Crystal & Symmetry & Case & Method & Remark & Formation energy with Fermi level in mid gap [eV] \\
\hline
Sr3Mg2Cu2As4 & #164 & Mg-site vacancy, optimal growth conditions for forming the defect & r2SCAN with HSE06 band edges & further charges may be stable & 0.20 \\
Ba2SiSe4 & #11 & F atom occupying a Se lattice site, defect at 4f (0.01, 0.51, 0.28), synthesis conditions under which it forms most readily & r2SCAN+rVV10 with HSE06 band edges & - & 0.88 \\
KSc2F7 & Cmmm & interstitial Sc, in the growth that favours it most & r2SCAN with HSE06 band edges & further charges may be stable & -5.45 \\
BiAl2Se4 & P4/nnc & Br on Se's site, in the growth that favours it most & r2SCAN+rVV10 with HSE06 band edges & - & 0.63 \\
stannite-type Cu2CdGeTe4 & - & Al atom occupying a Ge lattice site, optimal growth conditions for forming the defect & r2SCAN+rVV10 with HSE06 band edges & - & 0.17 \\
beta-SiC & - & Li atom occupying a Si lattice site, optimal growth conditions for forming the defect & r2SCAN with HSE06 band edges & further charges may be stable & 5.04 \\
La3AgSiSe7 & #173 & F atom occupying a Se lattice site, Wyckoff position 2b at (1/3, 2/3, 0.24), growth conditions that minimize the defect formation energy & r2SCAN with HSE06 band edges & - & 1.20 \\
SrCuInS3 & #11 & H interstitial, optimal growth conditions for forming the defect & r2SCAN with HSE06 band edges & - & 1.65 \\
triclinic Mg2B2O5 & - & Ge atom occupying a B lattice site, Wyckoff position 2i (0.16, 0.12, 0.83), at the chemical potential limit that most favours the defect & r2SCAN with HSE06 band edges & further charges may be stable & 2.67 \\
CsDyS4 & #125 & Br atom occupying a S lattice site, optimal growth conditions for forming the defect & r2SCAN+rVV10 with HSE06 band edges & - & 1.82 \\
SrGa2O4 & P21/c & Ga vacancy, site 4e at 0.3 0.59 0.89, in the growth that favours it most & r2SCAN with HSE06 band edges & - & 4.73 \\
orthorhombic SrSnO3 & #62 & La atom occupying a Sr lattice site, optimal growth conditions for forming the defect & r2SCAN with HSE06 band edges & further charges may be stable & -1.35 \\
MgBeO2 & #33 & Mg-site vacancy, optimal growth conditions for forming the defect & r2SCAN with HSE06 band edges & - & 0.91 \\
cinnabar-type HgTe & - & Sb atom occupying a Te lattice site, optimal growth conditions for forming the defect & r2SCAN+rVV10 with HSE06 band edges & - & 0.28 \\
brannerite-type MgV2O6 & - & Cr atom occupying a Mg lattice site, optimal growth conditions for forming the defect & r2SCAN with HSE06 band edges & further charges may be stable & 0.07 \\
ZrCuSiAs-type LaZnAsO & - & Ni atom occupying a Zn lattice site, optimal growth conditions for forming the defect & r2SCAN with HSE06 band edges & - & 0.57 \\